First-principles data

compound  space group  functional  result
Mg2CaS3  C2/m  DFT (PBEsol)  volume of the conventional unit cell 456.7 Å³; number of atoms in the cell 24; volume per atom 19.03 Å³
In2CaS3O  Cm  r2SCAN meta-GGA  volume of the conventional unit cell (14 atoms) 297.1 Å³
Al2In3N3As2  Cm  DFT (PBEsol)  volume of the conventional unit cell (20 atoms) 348.7 Å³
cubic Laves phase Mo2Hf  -  DFT (PBEsol)  volume of the conventional unit cell (Z = 8) 421.2 Å³; volume per atom 17.55 Å³
GaInS2  P-1  r2SCAN+rVV10  volume of the conventional unit cell 178.5 Å³; number of formula units Z 2
SnNi2La2  P4/mbm  r2SCAN meta-GGA  volume of the conventional unit cell 224.3 Å³; number of formula units Z 2
Heusler InAu2Tb  -  DFT (PBE)  volume of the conventional unit cell 349.2 Å³; number of formula units Z 4
Ga4SnTe7  P-3m1  PBE+D3(BJ)  volume of the conventional unit cell (Z = 1) 320.8 Å³
Mn2RuBe3  P-3m1  r2SCAN meta-GGA  volume of the conventional unit cell 63.72 Å³; number of formula units Z 1
AlHg2CuS4  I-4  PET-MAD-S 1.6 (machine-learned potential)  volume of the conventional unit cell 349.8 Å³; number of formula units Z 2
CdEuGeS4  Ama2  DFT (PBEsol)  volume of the conventional unit cell (Z = 4) 637.3 Å³; volume per atom 22.76 Å³
W18O49  P2/m  DFT (PBEsol)  volume of the conventional unit cell (67 atoms) 881.5 Å³; volume per atom 13.16 Å³